Simulation summary

Calculations on AgKO [I4/mmm] with LDA yield a cell volume V (Z = 8) of 489.2 Å³.
Calculations on Al4CuPt2 [P4/mmm] with PBEsol yield a cell volume V (7 atoms) of 105.7 Å³ and a volume per atom of 15.10 Å³.